First-principles data

- HfTa$_{2}$W$_{4}$ (space group R$\bar{3}$m): r²SCAN volume of the conventional unit cell (hexagonal axes, 126 atoms) 2249 Å³
- Ba$_{5}$Bi$_{2}$O$_{2}$ (space group C2/m): DFT-LDA cell volume 583.4 Å³, number of formula units Z 2
- Pd$_{2}$PtCu (space group P4/mmm): N12 unit cell volume 56.44 Å³, number of atoms in the cell 4
- MoSiC$_{2}$ (space group P6$_{3}$mc): r²SCAN volume of the conventional unit cell 92.98 Å³, number of formula units Z 2
- TiSO$_{5}$ (space group Pnma): MACE-MPA-0+D3(BJ) (machine-learned potential) cell volume V 391.9 Å³, number of atoms in the cell 28, volume per atom 14.00 Å³
- LaN2 (space group I4/mmm): GGA-PBE volume of the unit cell 87.54 Å³, number of atoms in the cell 6
- Cr3N (space group P6322): DFT-LDA unit-cell volume (Z = 2) 77.72 Å³
- BaCu$_{2}$P$_{2}$ (space group P4/nmm): r²SCAN volume of the conventional unit cell (10 atoms) 182.7 Å³